1. MgZrNi2Sb2 (magnesium zirconium nickel antimonide) (space group I-42d, #122): DFT-r2SCAN convex hull distance ΔE_hull 0.0 meV atom⁻¹, cohesive energy of the solid 4.32 eV atom⁻¹, calculated density 7.05 g/cc, spin-orbit-corrected formation energy per atom -0.688 eV atom⁻¹